Cu3AuSn2 (space group P-3m1) by HISS → cell volume 100.2 Å³, number of atoms in the cell 6
GdPd₄AgCd₄ (space group P4/m, no. 83) by r2SCAN meta-GGA → cell volume (10 atoms) 181.9 Å³
NbSb₃O₇ (space group P1̄, no. 2) by r2SCANh → cell volume (Z = 2) 329.3 Å³
IrPd₂NiGe₂ (space group P4̄m2, no. 115) by GAM → cell volume 88.25 Å³, number of formula units Z 1, volume per atom 14.71 Å³
Zn2CrS4 (space group P1) by r2SCAN+rVV10 → cell volume (Z = 11) 1438 Å³, volume per atom 18.67 Å³
Ta₂V₃CN₄ (space group Amm2, no. 38) by DFT (PBEsol) → cell volume 188.7 Å³, number of formula units Z 2
MoB (space group I41/amd) by vdW-DF3-opt1 → cell volume 163.8 Å³, number of atoms in the cell 16, volume per atom 10.24 Å³
CaPb₃Te₄ (space group Pm3̄m, no. 221) by r2SCAN+rVV10 → cell volume (Z = 1) 271.0 Å³
TaNbTe₈ (space group P422, no. 89) by DFT (PBE) → cell volume 304.5 Å³, number of formula units Z 1
In2Ge2Ga2Te5Se (space group Amm2) by PET-MAD-S 1.6 (machine-learned potential) → cell volume 656.1 Å³, number of formula units Z 2, volume per atom 27.34 Å³
Hg₂I₄BrCl (space group P1, no. 1) by r2SCAN+D3(BJ) → cell volume 301.2 Å³, number of atoms in the cell 8
LiZnSb (space group P4/nmm, no. 129) by PET-OMAD-S (machine-learned potential) → cell volume 121.5 Å³, number of formula units Z 2
Ge3Sc2Se3Te3 (space group R3m) by rev-vdW-DF2 → cell volume (hexagonal axes) 866.5 Å³, number of formula units Z 3
cubic perovskite KZnF₃ by AM05 → cell volume 67.75 Å³, number of atoms in the cell 5, volume per atom 13.55 Å³
TaMnCo2 (space group Fm-3m) by r2SCAN meta-GGA → cell volume 210.6 Å³, number of formula units Z 4
RbK2I3 (space group P-3m1) by HSE06 hybrid DFT → cell volume (6 atoms) 285.1 Å³